compound & symmetry & case & theory & remark & result \\
\hline
rhombohedral SnBi$_{2}$Se$_{4}$ & R$\bar{3}$m, rhombohedral & hole transport & r2SCAN with spin–orbit coupling & The undoped crystal's own electrons and holes change the coefficient by 10 μV/K or more up to 10¹⁹ per cm³ at 300 K, up to 10²⁰ at 600 K and up to 10²⁰ at 900 K, and the second set's often at heavier doping and lower temperature too. Those values hang on the gap, and on giving electrons and holes the same relaxation time. r2SCAN usually makes a gap too narrow. HSE06 gives these bands a gap of 0.20 eV & Seebeck coefficient at 900 K (doping 1e+18 per cm³) 59 μV/K; Seebeck coefficient at 900 K (doping 1e+19 per cm³) 82 μV/K; Seebeck coefficient at 900 K (doping 1e+20 per cm³) 224 μV/K; Seebeck coefficient at 900 K (doping 1e+21 per cm³) 156 μV/K \\
tetragonal ScRb$_{2}$Si$_{4}$O$_{10}$F & I4/m, tetragonal & n-type carriers & r2SCAN with spin–orbit coupling & - & Seebeck coefficient at 900 K (doping 1e+18 per cm³) -591 μV/K; Seebeck coefficient at 900 K (doping 1e+19 per cm³) -395 μV/K; Seebeck coefficient at 900 K (doping 1e+20 per cm³) -216 μV/K; Seebeck coefficient at 900 K (doping 1e+21 per cm³) -111 μV/K \\
tetragonal SnPd$_{5}$Si & P4/mmm, tetragonal & n-type carriers & r2SCAN with spin–orbit coupling & The undoped crystal's own electrons and holes change the coefficient by 10 μV/K or more up to 10²¹ per cm³ at 300 K, up to 10²¹ at 600 K and up to 10²¹ at 900 K, and the second set's often at heavier doping and lower temperature too. Those values, of which some even have their sign reversed, hang on the overlap, and on giving electrons and holes the same relaxation time & Seebeck coefficient at 900 K (doping 1e+18 per cm³) 9 μV/K; Seebeck coefficient at 900 K (doping 1e+19 per cm³) 9 μV/K; Seebeck coefficient at 900 K (doping 1e+20 per cm³) 7 μV/K; Seebeck coefficient at 900 K (doping 1e+21 per cm³) -4 μV/K \\
rhombohedral BaMg$_{2}$As$_{2}$O$_{8}$ & R$\bar{3}$, rhombohedral & hole transport & HSE06 with spin–orbit coupling & - & Seebeck coefficient at 900 K (doping 1e+18 per cm³) 825 μV/K; Seebeck coefficient at 900 K (doping 1e+19 per cm³) 627 μV/K; Seebeck coefficient at 900 K (doping 1e+20 per cm³) 429 μV/K; Seebeck coefficient at 900 K (doping 1e+21 per cm³) 233 μV/K \\
Ba2Bi2O5 & P21/c & electrons & HSE06 with spin–orbit coupling & - & Seebeck coefficient at 900 K (doping 1e+18 per cm³) -578 μV/K; Seebeck coefficient at 900 K (doping 1e+19 per cm³) -381 μV/K; Seebeck coefficient at 900 K (doping 1e+20 per cm³) -194 μV/K; Seebeck coefficient at 900 K (doping 1e+21 per cm³) -55 μV/K \\
yavapaiite-type BaGeP$_{2}$O$_{8}$ & - & hole transport & HSE06 with spin–orbit coupling & - & Seebeck coefficient at 900 K (doping 1e+18 per cm³) 788 μV/K; Seebeck coefficient at 900 K (doping 1e+19 per cm³) 589 μV/K; Seebeck coefficient at 900 K (doping 1e+20 per cm³) 391 μV/K; Seebeck coefficient at 900 K (doping 1e+21 per cm³) 194 μV/K \\
chalcopyrite CuBSe$_{2}$ & - & n-type carriers & r2SCAN with spin–orbit coupling & - & Seebeck coefficient at 900 K (doping 1e+18 per cm³) -628 μV/K; Seebeck coefficient at 900 K (doping 1e+19 per cm³) -432 μV/K; Seebeck coefficient at 900 K (doping 1e+20 per cm³) -256 μV/K; Seebeck coefficient at 900 K (doping 1e+21 per cm³) -124 μV/K \\
cubic RuTe$_{2}$ & - & n-type carriers & r2SCAN with spin–orbit coupling & The undoped crystal's own electrons and holes change the coefficient by 10 μV/K or more up to 10¹⁸ per cm³ at 300 K, up to 10¹⁹ at 600 K and up to 10¹⁹ at 900 K, and the second set's often at heavier doping and lower temperature too. Those values hang on the gap, and on giving electrons and holes the same relaxation time. r2SCAN usually makes a gap too narrow. HSE06 gives these bands a gap of 0.72 eV & Seebeck coefficient at 900 K (doping 1e+18 per cm³) -120 μV/K; Seebeck coefficient at 900 K (doping 1e+19 per cm³) -124 μV/K; Seebeck coefficient at 900 K (doping 1e+20 per cm³) -110 μV/K \\
cubic Rh$_{3}$ZrB & Pm$\bar{3}$m, cubic & hole transport & r2SCAN with spin–orbit coupling & The undoped crystal's own electrons and holes change the coefficient by 10 μV/K or more up to 10²⁰ per cm³ at 300 K, up to 10²⁰ at 600 K and up to 10²¹ at 900 K, and the second set's often at heavier doping and lower temperature too. Those values, of which some even have their sign reversed, hang on the overlap, and on giving electrons and holes the same relaxation time. r2SCAN can close a real gap. HSE06 gives these bands no gap & Seebeck coefficient at 900 K (doping 1e+18 per cm³) 6 μV/K; Seebeck coefficient at 900 K (doping 1e+19 per cm³) 8 μV/K; Seebeck coefficient at 900 K (doping 1e+20 per cm³) 32 μV/K; Seebeck coefficient at 900 K (doping 1e+21 per cm³) 129 μV/K \\
Li6TeO6 & R-3 & holes & r2SCAN with spin–orbit coupling & The holes are so heavy that they may hop rather than move in bands, which the calculation assumes & Seebeck coefficient at 900 K (doping 1e+18 per cm³) 876 μV/K; Seebeck coefficient at 900 K (doping 1e+19 per cm³) 678 μV/K; Seebeck coefficient at 900 K (doping 1e+20 per cm³) 479 μV/K; Seebeck coefficient at 900 K (doping 1e+21 per cm³) 279 μV/K \\
BaH2 & Pnma & holes & r2SCAN with spin–orbit coupling & - & Seebeck coefficient at 900 K (doping 1e+18 per cm³) 734 μV/K; Seebeck coefficient at 900 K (doping 1e+19 per cm³) 536 μV/K; Seebeck coefficient at 900 K (doping 1e+20 per cm³) 338 μV/K; Seebeck coefficient at 900 K (doping 1e+21 per cm³) 150 μV/K \\
Zr2O(PO4)2 & Cmce & holes & HSE06 with spin–orbit coupling & - & Seebeck coefficient at 900 K (doping 1e+18 per cm³) 816 μV/K; Seebeck coefficient at 900 K (doping 1e+19 per cm³) 618 μV/K; Seebeck coefficient at 900 K (doping 1e+20 per cm³) 420 μV/K; Seebeck coefficient at 900 K (doping 1e+21 per cm³) 225 μV/K \\
tetragonal Zn$_{2}$SiS$_{4}$ & I$\bar{4}$2m, tetragonal & hole transport & HSE06 with spin–orbit coupling & - & Seebeck coefficient at 900 K (doping 1e+18 per cm³) 788 μV/K; Seebeck coefficient at 900 K (doping 1e+19 per cm³) 590 μV/K; Seebeck coefficient at 900 K (doping 1e+20 per cm³) 394 μV/K; Seebeck coefficient at 900 K (doping 1e+21 per cm³) 209 μV/K \\
triclinic ordered Zr$_{0.5}$Ti$_{0.5}$O$_{2}$ & P1, triclinic & hole transport & HSE06 with spin–orbit coupling & - & Seebeck coefficient at 900 K (doping 1e+18 per cm³) 808 μV/K; Seebeck coefficient at 900 K (doping 1e+19 per cm³) 610 μV/K; Seebeck coefficient at 900 K (doping 1e+20 per cm³) 412 μV/K; Seebeck coefficient at 900 K (doping 1e+21 per cm³) 224 μV/K \\
monoclinic Tc$_{2}$P$_{3}$ & C2/m, monoclinic & hole transport & r2SCAN with spin–orbit coupling & The undoped crystal's own electrons and holes change the coefficient by 10 μV/K or more up to 10²¹ per cm³ at 300 K, up to 10²¹ at 600 K and up to 10²¹ at 900 K, and the second set's often at heavier doping and lower temperature too. Those values hang on the overlap, and on giving electrons and holes the same relaxation time. r2SCAN can close a real gap. HSE06 gives these bands no gap & Seebeck coefficient at 900 K (doping 1e+18 per cm³) 7 μV/K; Seebeck coefficient at 900 K (doping 1e+19 per cm³) 7 μV/K; Seebeck coefficient at 900 K (doping 1e+20 per cm³) 7 μV/K; Seebeck coefficient at 900 K (doping 1e+21 per cm³) 7 μV/K \\
tetragonal MoCaO$_{4}$ & I4$_{1}$/amd, tetragonal & hole transport & HSE06 with spin–orbit coupling & The holes are so heavy that they may hop rather than move in bands, which the calculation assumes & Seebeck coefficient at 900 K (doping 1e+18 per cm³) 905 μV/K; Seebeck coefficient at 900 K (doping 1e+19 per cm³) 707 μV/K; Seebeck coefficient at 900 K (doping 1e+20 per cm³) 509 μV/K; Seebeck coefficient at 900 K (doping 1e+21 per cm³) 311 μV/K \\
rhombohedral Tm(HCO$_{2}$)$_{3}$ & R3m, rhombohedral & hole transport & r2SCAN with spin–orbit coupling & - & Seebeck coefficient at 900 K (doping 1e+18 per cm³) 857 μV/K; Seebeck coefficient at 900 K (doping 1e+19 per cm³) 659 μV/K; Seebeck coefficient at 900 K (doping 1e+20 per cm³) 460 μV/K; Seebeck coefficient at 900 K (doping 1e+21 per cm³) 261 μV/K \\
M-TaYO$_{4}$ & C2/c, monoclinic & n-type carriers & HSE06 with spin–orbit coupling & - & Seebeck coefficient at 900 K (doping 1e+18 per cm³) -771 μV/K; Seebeck coefficient at 900 K (doping 1e+19 per cm³) -572 μV/K; Seebeck coefficient at 900 K (doping 1e+20 per cm³) -375 μV/K; Seebeck coefficient at 900 K (doping 1e+21 per cm³) -183 μV/K \\
tetragonal Hg$_{4}$Te$_{2}$SeS & I$\bar{4}$2m, tetragonal & n-type carriers & r2SCAN with spin–orbit coupling & The undoped crystal's own electrons and holes change the coefficient by 10 μV/K or more up to 10¹⁸ per cm³ at 300 K, up to 10¹⁹ at 600 K and up to 10¹⁹ at 900 K, and the second set's often at heavier doping and lower temperature too. Those values hang on the gap, and on giving electrons and holes the same relaxation time. r2SCAN usually makes a gap too narrow. HSE06 gives these bands no gap & Seebeck coefficient at 900 K (doping 1e+18 per cm³) -42 μV/K; Seebeck coefficient at 900 K (doping 1e+19 per cm³) -64 μV/K; Seebeck coefficient at 900 K (doping 1e+20 per cm³) -82 μV/K \\
zeta-V$_{2}$O$_{5}$ & - & hole transport & r2SCAN with spin–orbit coupling & The holes are so heavy that they may hop rather than move in bands, which the calculation assumes & Seebeck coefficient at 900 K (doping 1e+18 per cm³) 782 μV/K; Seebeck coefficient at 900 K (doping 1e+19 per cm³) 585 μV/K; Seebeck coefficient at 900 K (doping 1e+20 per cm³) 386 μV/K; Seebeck coefficient at 900 K (doping 1e+21 per cm³) 187 μV/K \\
Ba2Sc2(B2O5)(BO3)2 & C2/c & holes & r2SCAN with spin–orbit coupling & - & Seebeck coefficient at 900 K (doping 1e+18 per cm³) 767 μV/K; Seebeck coefficient at 900 K (doping 1e+19 per cm³) 569 μV/K; Seebeck coefficient at 900 K (doping 1e+20 per cm³) 370 μV/K; Seebeck coefficient at 900 K (doping 1e+21 per cm³) 170 μV/K \\
monoclinic Sc$_{2}$Se$_{3}$O$_{10}$ & P2$_{1}$/c, monoclinic & hole transport & HSE & The holes are so heavy that they may hop rather than move in bands, which the calculation assumes & Seebeck coefficient at 900 K (doping 1e+18 per cm³) 774 μV/K; Seebeck coefficient at 900 K (doping 1e+19 per cm³) 576 μV/K; Seebeck coefficient at 900 K (doping 1e+20 per cm³) 377 μV/K; Seebeck coefficient at 900 K (doping 1e+21 per cm³) 177 μV/K \\
monoclinic RuAsTe & P2$_{1}$/c, monoclinic & n-type carriers & r2SCAN with spin–orbit coupling & The undoped crystal's own electrons and holes change the coefficient by 10 μV/K or more up to 10¹⁸ per cm³ at 900 K, and the second set's often at heavier doping and lower temperature too. Those values hang on the gap, and on giving electrons and holes the same relaxation time. r2SCAN usually makes a gap too narrow. HSE06 gives these bands a gap of 1.60 eV & Seebeck coefficient at 900 K (doping 1e+18 per cm³) -571 μV/K; Seebeck coefficient at 900 K (doping 1e+19 per cm³) -528 μV/K; Seebeck coefficient at 900 K (doping 1e+20 per cm³) -334 μV/K; Seebeck coefficient at 900 K (doping 1e+21 per cm³) -154 μV/K \\
orthorhombic ReLi$_{5}$N$_{4}$ & Pmmn, orthorhombic & n-type carriers & r2SCAN with spin–orbit coupling & - & Seebeck coefficient at 900 K (doping 1e+18 per cm³) -756 μV/K; Seebeck coefficient at 900 K (doping 1e+19 per cm³) -557 μV/K; Seebeck coefficient at 900 K (doping 1e+20 per cm³) -361 μV/K; Seebeck coefficient at 900 K (doping 1e+21 per cm³) -179 μV/K \\